Simulation summary

According to DFT-PBEsol, BaCaScNbO6 in R3, #146 (on the lattice of BaSrScNbO6) (remark: doubtful: this method may have relaxed the cell to another structure than the given one) has a hole effective mass (harmonic mean over directions) of 2.837 m₀.
At the DFT-PBEsol level, ordered In0.2Ga0.6Al0.2Sb in R3m, #160 shows an elastic stiffness c44 of 24.37 GPa, a Hill-averaged Poisson ratio of 0.271, an empirical Vickers hardness estimate of 4.032 GPa, a polycrystalline longitudinal sound velocity of 3.993 km s⁻¹, a speed of sound (shear waves, polycrystal) of 2.237 km s⁻¹ and a θD^el of 238.9 K.
According to DFT-r2SCAN, La3CuO2S3 in Pnma, #62 (at 600 K) has a third- to second-order force ratio F3/F2 in percent at classical thermal displacements of 22, a percentage share of four-phonon interactions in the scattering of heat-conducting phonons of 13 and a percentage of κ_lat carried by phonon coherences of 21.
At the DFT-r2SCAN level, the rubidium cerium neptunium oxide Rb2CeNpO6 in Fm-3m, #225 shows a net magnetization of 0.00 μB per atom.